Computed values

crystal; symmetry; system; method; remark; result
O-La-Hf glass (18.2 at.% La and 18.2 at.% Hf, balance O); -; Zr at the Hf position (ZrHf), average over sites, Fermi level at the VBM, μ_Zr from ω-Zr and μ_Hf from hcp Hf; r2SCAN; "the same calculation in HSE06 failed its lab check; a learned potential made the glass"; "defect formation enthalpy in charge state +1 0.10 eV; defect formation enthalpy in charge state 0 0.23 eV; defect formation enthalpy in charge state -1 4.22 eV"
tetragonal B3As2Sb; I-4m2; at 5 gigapascals; PBEsol; -; "wavenumber of the lowest-lying optical phonon at the Brillouin zone centre (negative if imaginary) 131.8 cm^-1; average lattice thermal conductivity at 300 K 311.6 W/(m·K); κL perpendicular to c at 300 K 374.4 W/(m·K); average κL at 300 K (isotopically pure) 368.1 W/(m·K)"
monoclinic CsTlBeF4; P21/m; -; r2SCAN; -; "electric field gradient Vzz at Be 0.125 ×10²¹ V/m²; EFG asymmetry (Be) 0.05; absolute value of eQV_zz/h at the beryllium nucleus 0.160 MHz; frequency of the uppermost Be NQR line 0.080 MHz"
rhombohedral Ag3NSeO3; R3c; -; r²SCAN + SOC; -; "energy separation of the spin-split valence bands 17 meV; valence-band spin-splitting coefficient α 0.19 eV Å; energy separation of the spin-split conduction bands 1 meV; spin-splitting parameter α of the conduction band 0.06 eV Å"